Computed values

According to DD-RSH-CAM, a Si-on-Ga substitution in orthorhombic BaGa₄O₇ [Pmn2₁] (Wyckoff 4b, (x, y, z) = (0.12, 0.68, 0.5)) (remark: further charges may be stable) has a trap level Et − Ev (-1/+1) of 6.46 eV and a trap depth Ec − Et (-1/+1) of 0.03 eV. According to DD-RSH-CAM, antisite Al on the Se sublattice in rhombohedral MgAl₂Se₄ [R-3m] (remark: further charges may be stable) has a trap level Et − Ev (-2/-1) of 2.68 eV and a trap depth Ec − Et (-2/-1) of 0.01 eV. According to DD-RSH-CAM, an In monovacancy in monoclinic InSb₂S₄Cl [C2/m] (remark: further charges may be stable) has a trap level Et − Ev (+2/+3) of 0.54 eV, a trap depth Ec − Et (+2/+3) of 1.78 eV, a trap level Et − Ev (+1/+2) of 0.84 eV, a trap depth Ec − Et (+1/+2) of 1.47 eV, a trap level Et − Ev (-3/+1) of 1.28 eV and a trap depth Ec − Et (-3/+1) of 1.03 eV. At the PBE0 level, a complex of a P-on-Si substitution and a La-on-Zr substitution in tetragonal zirconium silicate [I4₁/amd] shows a trap level Et − Ev (0/+1) of 0.63 eV and a trap level Et − Ev (-2/0) of 6.20 eV. At the r2SCAN level, a complex of H in an interstitial position and a N-on-O substitution in cubic scandium oxide [Ia-3] shows a trap level Et − Ev (0/+3) of 0.56 eV and a trap level Et − Ev (-2/0) of 3.82 eV. According to r2SCAN with HSE06 band edges, H in an interstitial position in monoclinic Cd₂Si₂AsP₃ [C2] has a trap level Et − Ev (-1/+1) of 1.23 eV and a trap depth Ec − Et (-1/+1) of 0.68 eV. At the HSE06 level, a Ga monovacancy in orthorhombic ZnGaON [Pca2₁] (remark: further charges may be stable) shows a trap level Et − Ev (+1/+3) of 1.15 eV, a trap depth Ec − Et (+1/+3) of 1.53 eV, a trap level Et − Ev (0/+1) of 1.68 eV and a trap depth Ec − Et (0/+1) of 1.00 eV. At the HSE06 level, H in an interstitial position in triclinic Au(SeO₃)Cl [P-1] shows a trap level Et − Ev (0/+1) of 1.89 eV and a trap depth Ec − Et (0/+1) of 0.86 eV. According to r2SCAN with HSE06 band edges, a Ta monovacancy in monoclinic aluminum tantalate [C2/m] has a trap level Et − Ev (-2/-1) of 2.94 eV, a trap depth Ec − Et (-2/-1) of 2.80 eV, a trap level Et − Ev (-5/-4) of 3.49 eV and a trap depth Ec − Et (-5/-4) of 2.25 eV. According to HSE06, a F-on-O substitution in rhombohedral Ba₂MgB₆O₁₂ [R-3] (crystallographic site 18f, atomic coordinates (0.01, 0.77, 0.08)) has a trap level Et − Ev (-1/+1) of 4.99 eV and a trap depth Ec − Et (-1/+1) of 2.20 eV. At the HSE06 level, a Ba monovacancy in tetragonal BaAl₂Te₄ [P4/nbm] shows a trap level Et − Ev (-2/0) of 0.54 eV and a trap depth Ec − Et (-2/0) of 1.71 eV. According to HSE06, a Se monovacancy in cubic ordered Cd₀.₁₂₅Zn₀.₈₇₅Se [F-43m] (Wyck. 16e, frac. coords [0.87, 0.87, 0.87]) (remark: further charges may be stable) has a trap level Et − Ev (0/+2) of 1.14 eV and a trap depth Ec − Et (0/+2) of 1.07 eV. According to HSE06, antisite As on the Ga sublattice in cubic ordered GaAs₀.₈₇₅P₀.₁₂₅ [F-43m] (Wyck. 16e, frac. coords [0.13, 0.13, 0.13]) (remark: further charges may be stable) has a trap level Et − Ev (+1/+2) of 0.54 eV, a trap depth Ec − Et (+1/+2) of 0.95 eV, a trap level Et − Ev (0/+1) of 0.86 eV and a trap depth Ec − Et (0/+1) of 0.63 eV. At the HSE06 level, a Mg monovacancy in trigonal SrMg₂N₂ [P-3m1] shows a trap level Et − Ev (-2/-1) of 0.85 eV and a trap depth Ec − Et (-2/-1) of 2.06 eV. At the HSE06 level, H in an interstitial position in orthorhombic SrSnS₃ [Pnma] (remark: further charges may be stable) shows a trap level Et − Ev (0/+1) of 1.58 eV and a trap depth Ec − Et (0/+1) of 0.03 eV. At the DD-RSH-CAM level, a Li-on-Sr substitution in trigonal SrAs₂O₆ [P-31m] shows a trap level Et − Ev (0/+1) of 2.65 eV, a trap depth Ec − Et (0/+1) of 4.95 eV, a trap level Et − Ev (-1/0) of 2.79 eV and a trap depth Ec − Et (-1/0) of 4.82 eV. At the r2SCAN+rVV10 with HSE06 band edges level, Mg on La's site in La2S3 [Pnma] (site 4c at 0.26 0.25 0.96) shows a trap level Et − Ev (0/+1) of 0.61 eV, a trap depth Ec − Et (0/+1) of 1.12 eV, a trap level Et − Ev (-1/0) of 0.76 eV and a trap depth Ec − Et (-1/0) of 0.97 eV. At the r2SCAN with HSE06 band edges level, antisite Rh on the Zn sublattice in cubic ZnRh₂Se₄ [Fd-3m] shows a trap level Et − Ev (-1/0) of 0.90 eV and a trap depth Ec − Et (-1/0) of 0.43 eV. According to r2SCAN, a complex of a La monovacancy and an Al-on-La substitution in hexagonal lanthanum oxide (remark: the host may rearrange around Al_La–v_La(-1); Al_La–v_La can rearrange into a lower defect) has a trap level Et − Ev (-3/-1) of 0.75 eV. At the PBE0 level, Ba on Hf's site next to S on O's site in monoclinic HfO2 [P21/c] shows a trap level Et − Ev (0/+2) of 2.69 eV and a trap level Et − Ev (-2/0) of 3.14 eV. At the DD-RSH-CAM level, O vacancy in LiAlSi2O6 [C2/c] (site 8f at 0.13 0.27 0.7) (remark: further charges may be stable) shows a trap level Et − Ev (0/+2) of 5.67 eV and a trap depth Ec − Et (0/+2) of 4.30 eV. At the HSE06 level, H in an interstitial position in hexagonal BaSi₄O₉ [P-6c2] shows a trap level Et − Ev (-1/+1) of 4.17 eV and a trap depth Ec − Et (-1/+1) of 2.02 eV. According to r2SCAN with HSE06 band edges, Al on Zn's site in ilmenite-type ZnTiO3 [R-3] (remark: further charges may be stable) has a trap level Et − Ev (0/+1) of 4.07 eV and a trap depth Ec − Et (0/+1) of 0.70 eV. At the HSE06 level, P on Si's site in orthorhombic Sr2Si [Pnma] (remark: further charges may be stable) shows a trap level Et − Ev (0/+1) of 0.82 eV and a trap depth Ec − Et (0/+1) of 0.00 eV. At the r2SCAN with HSE06 band edges level, H in an interstitial position in calcite-type magnesium carbonate shows a trap level Et − Ev (-1/+1) of 3.90 eV and a trap depth Ec − Et (-1/+1) of 3.26 eV. At the HSE06 level, a F-on-O substitution in o'-phosphorus pentoxide (Wyckoff site 4c, atomic coordinates 0.14, 0.25, 0.66) shows a trap level Et − Ev (-1/+1) of 4.55 eV and a trap depth Ec − Et (-1/+1) of 2.88 eV. According to HSE06, a complex of an O monovacancy and a Ge monovacancy in tetragonal germanium dioxide (remark: v_Ge–v_O(+2) can rearrange into a lower defect; the host may rearrange around v_Ge–v_O(+2); a lower state of v_Ge–v_O(+2) may be missing; the host may rearrange around v_Ge–v_O(+1); v_Ge–v_O can rearrange into a lower defect) has a trap level Et − Ev (+1/+2) of 0.82 eV and a trap depth Ec − Et (+1/+2) of 2.92 eV. According to HSE06, interstitial Se in Mo2Se3S [P3m1] has a trap level Et − Ev (0/+1) of 0.29 eV and a trap depth Ec − Et (0/+1) of 0.93 eV. According to r2SCAN with HSE06 band edges, a Zn monovacancy in monoclinic Ba₂ZnO₃ [C2/c] (remark: further charges may be stable) has a trap level Et − Ev (-1/+1) of 0.94 eV, a trap depth Ec − Et (-1/+1) of 3.47 eV, a trap level Et − Ev (-2/-1) of 1.18 eV and a trap depth Ec − Et (-2/-1) of 3.23 eV. According to HSE06, interstitial Sc in YSc2N3 [P-3m1] (remark: further charges may be stable) has a trap level Et − Ev (+2/+3) of 0.91 eV, a trap depth Ec − Et (+2/+3) of 0.00 eV, a trap level Et − Ev (+1/+2) of 0.91 eV, a trap depth Ec − Et (+1/+2) of 0.00 eV, a trap level Et − Ev (0/+1) of 0.91 eV and a trap depth Ec − Et (0/+1) of 0.00 eV. According to HSE06, H in an interstitial position in monoclinic Cu₂P₇ [C2/m] has a trap level Et − Ev (-1/+1) of 0.74 eV and a trap depth Ec − Et (-1/+1) of 0.55 eV. At the r2SCAN+rVV10 with HSE06 band edges level, Bi vacancy in BiTeI [P21/m] shows a trap level Et − Ev (-1/+1) of 0.71 eV, a trap depth Ec − Et (-1/+1) of 1.02 eV, a trap level Et − Ev (-3/-1) of 1.10 eV and a trap depth Ec − Et (-3/-1) of 0.62 eV.